AgAlSeTe [#9] / r2SCAN and r2SCAN+rVV10 (remark: signs depend on the cell's orientation) / ionic part of the EO coefficient r42: -0.77 pm/V / ionic part of the EO coefficient r51: 0.80 pm/V / ionic part of the EO coefficient r23: -0.51 pm/V / ionic part of the EO coefficient r13: 0.54 pm/V / ionic part of the EO coefficient r53: 0.20 pm/V / ionic part of the EO coefficient r11: 0.30 pm/V
Ag₂Ga₂STe₃ [#5] / r2SCAN and r2SCAN+rVV10 (remark: signs depend on the cell's orientation) / ionic part of the EO coefficient r63: -0.80 pm/V / ionic part of the EO coefficient r12: 0.89 pm/V / ionic part of the EO coefficient r52: -0.37 pm/V / ionic part of the EO coefficient r41: -0.34 pm/V / ionic part of the EO coefficient r43: -0.72 pm/V / ionic part of the EO coefficient r32: -0.53 pm/V